Simulation summary

r2SCAN meta-GGA gives amorphous La41Ti40Ta19 oxide (remark: a learned potential made the glass) a static dielectric constant of 22.482.